{"compound": "GdVO4", "space_group": "P2/c", "system": "on the lattice of GdTaO4", "method": "CHGNet 0.3.0 (machine-learned potential)", "lowest zone-center optical phonon frequency (negative if imaginary) [cm⁻¹]": 63.26}
{"compound": "UIrSi3 (uranium iridium silicide)", "space_group": "I4mm", "method": "HISS", "density of states within about 0.4 eV of the Fermi energy [states/eV per atom]": 0.260, "near-EF spin polarization [%]": 16.73, "largest on-site spin moment [μ_B]": 2.511}
{"compound": "Ca6ZrSe8", "space_group": "Fm-3m", "system": "+2.4% biaxial strain in the (111) plane", "method": "DFT (PBEsol)", "lowest zone-center optical phonon frequency (negative if imaginary) [cm⁻¹]": 70.81, "direction-averaged optical dielectric constant": 6.122, "zero-frequency electronic refractive index (directional average)": 2.474}
{"compound": "Mg3HgTe4", "space_group": "P-43m", "method": "r²SCAN+rVV10", "distance to the convex hull [meV atom⁻¹]": 10, "cohesive energy [eV per atom]": 2.83, "mass per unit volume [g/cm³]": 4.83, "formation enthalpy with spin-orbit coupling [eV per atom]": -0.799}
{"compound": "Cs2RbRhF6", "space_group": "R-3", "method": "DFT (r2SCAN)", "remark": "doubtful: this method may have relaxed the cell to another structure than the given one", "lowest zone-center optical phonon frequency (negative if imaginary) [cm⁻¹]": 32.71, "direction-averaged optical dielectric constant": 2.409}
{"compound": "Cd0.5Zn0.5Se/MgSe0.625S0.375 interface, (001) orientation, at the in-plane lattice constant of Zn0.625Cd0.375Se", "method": "HSE06+SOC", "conduction-band edge of the second layer above that of the first layer [eV]": 0.976, "valence-band edge of the first layer above that of the second layer [eV]": 1.02, "calculated bandgap of the first layer [eV]": 1.74, "calculated bandgap of the second layer [eV]": 3.74}
{"compound": "Re (0001) on a CaMoO4 (001) substrate", "method": "r²SCAN+rVV10", "remark": "the interface didn't stay intact", "interfacial spacing d [Å]": 1.05}
{"compound": "monoclinic perovskite bismuth manganite", "space_group": "C2/c", "method": "r²SCAN+U", "Psp [μC/cm2]": 0.0, "measured": "BiMnO3 (phase not stated): spontaneous polarisation 0.23 μC/cm² (ceramic, 300 K, bulk pellet, P-E hysteresis loop)"}
{"compound": "ZrTiS6", "space_group": "Pm", "system": "+1.8% shear strain between [010] and [001]", "method": "PET-OMat-S+D3(BJ) (machine-learned potential)", "lowest zone-center optical phonon frequency (negative if imaginary) [cm⁻¹]": 71.81}
{"compound": "La2PPt2Sb(11-20) surface", "space_group": "P3m1", "system": "8.8 Å film", "method": "r²SCAN+SOC", "surface ionization energy [eV]": 3.87}
{"compound": "Nb-Ru-Ir compound Nb3Ru3Ir2", "space_group": "Pmmm", "method": "DFT (r2SCAN)", "minimum niobium–ruthenium bond distance d_min [Å]": 2.63, "minimum niobium–iridium bond distance d_min [Å]": 2.74}
{"compound": "double perovskite O6SbSmSr2", "system": "at 600 K", "method": "DFT (r2SCAN)", "third-order anharmonic force in classically sampled thermal configurations as a percent of the harmonic force": 20, "100 × τ_4ph⁻¹/τ_total⁻¹ for heat-carrying modes": 17, "100 × κC/(κP + κC)": 33}